DFT results

Q: What does DFT-r2SCAN give for AgZn7Ga4 (P-3m1)?
A: The volume is 15.7 Å³/atom.

Q: What does r²SCAN+rVV10 give for Nb2SeS3 (R-3m)?
A: The Re(ε) at 633 nm is 0.39 and the imaginary part of the dielectric constant at a wavelength of 633 nm is 5.1.

Q: What does DFT-r2SCAN give for a neutral P vacancy in RuP (Pnma) (P-rich)?
A: The formation energy without structural relaxation is 3.77 eV.

Task: estimate the r²SCAN with HSE06 band edges result for a Be substitutional on B in huntite-type YAl3(BO3)4 (site 9e at 0.56 0 0.5) (remark: further charges may be stable).
Answer: FWHM at 300 K of the luminescence from electron capture by a centre of charge 0 0.85 eV

Task: estimate the rMGGAC result for wurtzite ZnTe (P63mc) (-2% uniaxial strain along [11-20]).
Answer: harmonic mean of the directional hole effective masses 0.379 m₀
In experiments on unstrained ZnTe (zincblende, F-43m), the hole mass is 0.65 m_e (300 K).

Task: estimate the HSE06 + SOC result for holes in Cd2Si2AsP3 (C2).
Answer: thermopower at 900 K for a doping level of 1e+18 cm⁻³ 701 μV/K, thermopower at 900 K for a doping level of 1e+19 cm⁻³ 504 μV/K, thermopower at 900 K for a doping level of 1e+20 cm⁻³ 317 μV/K and thermopower at 900 K for a doping level of 1e+21 cm⁻³ 156 μV/K

Task: estimate the r²SCAN+rVV10 result for NiAl(110) on Ti-ended Ti2AlC(0001) (211 MAX structure).
Answer: work of separation W_sep 4.19 J/m², metal–substrate work of adhesion W_a (not exceeding 2σ_metal) 4.00 J/m², contact angle θ 0 ° and interfacial distance 2.28 Å

Q: What does HSE06 + SOC give for electrons in MgGa2O4 (P4122)?
A: The thermopower at 300 K for a doping level of 1e+18 cm⁻³ is -341 μV/K, the thermopower at 300 K for a doping level of 1e+19 cm⁻³ is -158 μV/K and the thermopower at 300 K for a doping level of 1e+20 cm⁻³ is -44 μV/K.

Q: What does DFT-r2SCAN give for MgAu6In (I4/mmm)?
A: The gold 5d occupation number per atom is 9.7, the Au 5d-band center vs. E_F (occupied states) is -4.61 eV, the indium 5s occupation number per atom is 1.3, the In 5s-band center vs. E_F (occupied states) is -6.39 eV, the indium 5p occupation number per atom is 2.6 and the In 5p-band center vs. E_F (occupied states) is -4.16 eV.

Q: What does r²SCAN+rVV10 give for the MgZrSn(001) surface (P4/nmm) (7.8 Å film)?
A: The surface energy γ is 1.44 J/m².

Q: What does DFT-r2SCAN give for MgTiAuZn (F-43m)?
A: The 11 component of the elastic stiffness tensor in Voigt notation is 136 GPa, the 12 component of the elastic stiffness tensor in Voigt notation is 99.9 GPa and the 44 component of the elastic stiffness tensor in Voigt notation is 77.8 GPa.

Q: What does DFT-r2SCAN give for BaPt3Al2 (P6/mmm)?
A: The imaginary part of the dielectric constant due to interband transitions at 3 eV is 5.3 and the imaginary part of the dielectric constant due to interband transitions at 5 eV is 6.0.